DFT (r2SCAN) predicts that TiSb2 (I4/mcm, tetragonal) has a width of the hyperbolic energy window of 0.00 eV, a CIELAB chroma C*ab of 3, a L* value of 79, an a* (redness/greenness) of 3, a CIELAB b* of 0.0 and a smallest eigenvalue of the plasma frequency tensor of 1.58 eV. DFT (r2SCAN) predicts that CoGeSi (F-43m, cubic) has a width of the hyperbolic energy window of 0.00 eV, a CIELAB chroma C*ab of 13, a L* value of 65.3, an a* (redness/greenness) of 2, a CIELAB b* of -13 and a smallest eigenvalue of the plasma frequency tensor of 6.29 eV. DFT (r2SCAN) predicts that Zr3AlC4 (Pm-3m) has a width of the hyperbolic energy window of 0.00 eV, a CIELAB chroma C*ab of 6, a L* value of 71, an a* (redness/greenness) of 0.00, a CIELAB b* of 6 and a smallest eigenvalue of the plasma frequency tensor of 4.54 eV. r2SCAN+rVV10 gives PbBi4Sb4Se (I4, tetragonal) a width of the hyperbolic energy window of 0.11 eV, a CIELAB chroma C*ab of 0.0, a L* value of 92, an a* (redness/greenness) of 0.00, a CIELAB b* of 0.0 and a fraction of incident solar radiation absorbed by a flat surface of 23 %. DFT (r2SCAN) gives PrRuAl4 (Pmma, orthorhombic) a width of the hyperbolic energy window of 0.00 eV, a CIELAB chroma C*ab of 6, a L* value of 76, an a* (redness/greenness) of 2, a CIELAB b* of 6 and a smallest eigenvalue of the plasma frequency tensor of 3.09 eV. r2SCAN+rVV10 gives ScZr7N8 (P-6m2, hexagonal) a width of the hyperbolic energy window of 0.20 eV, a CIELAB chroma C*ab of 6, a L* value of 63, an a* (redness/greenness) of 4, a CIELAB b* of 5 and a smallest eigenvalue of the plasma frequency tensor of 3.20 eV. DFT (r2SCAN) gives MgZr3N (Pm-3m) a width of the hyperbolic energy window of 0.00 eV, a CIELAB chroma C*ab of 5, a L* value of 76, an a* (redness/greenness) of -5, a CIELAB b* of -1 and a smallest eigenvalue of the plasma frequency tensor of 3.72 eV.